Simulation summary

Formula; Space group; Theory; Result
MgNiAs; F-43m, cubic; PET-OMAD-S (machine-learned potential); "lowest zone-center optical phonon frequency (negative if imaginary) 182.7 cm⁻¹; average linear thermal expansion coefficient at 300 K 14.46 ×10⁻⁶ K⁻¹; thermodynamic Grüneisen parameter γ_th at 300 K 1.867; heat capacity C_p at 300 K 70.89 J/(mol K); absolute entropy at 298.15 K 90.90 J/(mol K)"
half-Heusler MgAuSn; -; PBEsol, harmonic; "ω_upper/ω_lower for the first phonon band gap (PBEsol, 1 if none) 1.07; phonon zero-point energy (ZPE) with the PBEsol functional 25.3 meV/atom; vibrational contribution to the entropy at T = 298 K from DFT-PBEsol 117.9 J/(mol K)"
BaCaAu2Ge2; P-3m1, trigonal; PET-OMat, quasi-harmonic to first order, at constant pressure (on a structure that the potential relaxed and DFT didn't); constant-pressure heat capacity at 300 K from a machine-learning potential 149.4 J/(mol K)
L21 HfNi2Al; -; PET-OMAD-S (machine-learned potential); "lowest zone-center optical phonon frequency (negative if imaginary) 116.8 cm⁻¹; average linear thermal expansion coefficient at 300 K 11.73 ×10⁻⁶ K⁻¹; thermodynamic Grüneisen parameter γ_th at 300 K 1.965; heat capacity C_p at 300 K 95.52 J/(mol K); absolute entropy at 298.15 K 136.04 J/(mol K)"
Mn2Pt5Zn; P4/mmm, tetragonal; PET-OMat, harmonic (on a structure that the potential relaxed and DFT didn't); "upper edge divided by lower edge of the lowest-frequency gap in the phonon spectrum computed with a machine-learning force field (1 without a gap) 1; zero-point vibrational energy (ZPVE) from a machine-learning interatomic potential 25.0 meV/atom; MLIP vibrational entropy S_vib at 298 K 309.6 J/(mol K); harmonic vibrational heat capacity at T = 298 K using a machine-learning force field (MLFF) 192.0 J/(mol K)"
full-Heusler LiPd2Ge; -; DFT (LDA); "lowest zone-center optical phonon frequency (negative if imaginary) 132.9 cm⁻¹; average linear thermal expansion coefficient at 300 K 14.38 ×10⁻⁶ K⁻¹; thermodynamic Grüneisen parameter γ_th at 300 K 2.316; heat capacity C_p at 300 K 94.44 J/(mol K); absolute entropy at 298.15 K 130.96 J/(mol K)"
ordered GaP0.25As0.75; P-43m, cubic; DFT-PBEsol; "lowest zone-center optical phonon frequency (negative if imaginary) 75.71 cm⁻¹; average linear thermal expansion coefficient at 300 K 5.949 ×10⁻⁶ K⁻¹; thermodynamic Grüneisen parameter γ_th at 300 K 0.750; heat capacity C_p at 300 K 46.04 J/(mol K); absolute entropy at 298.15 K 62.64 J/(mol K)"
CSi3; P3m1, trigonal; DFT-PBEsol; absolute entropy at 298.15 K 65.56 J/(mol K)